First-principles data

cubic YZrPtPd (F-43m) | HSE | V/N: 19.8 Å³ per atom